Simulation summary

When NiFeTeO6 [P42nm] is calculated with HSE06, the largest sphere-integrated Fe moment magnitude is 4.00 μ_B and the largest sphere-integrated Ni moment magnitude is 1.10 μ_B. We ran HSE06 on Ti3Mn5Ca5Sr3O24 [P1] and found that its largest sphere-integrated Mn moment magnitude is 2.58 μ_B. When barium lanthanum fluoride (Ba2LaF8) [I4/mmm] is calculated with HSE06, the largest sphere-integrated F moment magnitude is 0.36 μ_B. We ran HSE06 on PaOI [R-3m] and found that its largest sphere-integrated Pa moment magnitude is 0.82 μ_B. We ran HSE06 on Ni2Fe3Sn(PO4)6 [R3] and found that its largest sphere-integrated Fe moment magnitude is 4.00 μ_B and its largest sphere-integrated Ni moment magnitude is 1.77 μ_B. We ran HSE06 on scandium molybdenum oxide (ScMoO4) [Pbcn] and found that its largest sphere-integrated Mo moment magnitude is 0.52 μ_B. We ran HSE06 on zircon-type cerium vanadate and found that its largest sphere-integrated Ce moment magnitude is 0.95 μ_B. When cadmium chromium oxide (CdCrO3) [P-1] is calculated with HSE06, the largest sphere-integrated Cr moment magnitude is 1.70 μ_B.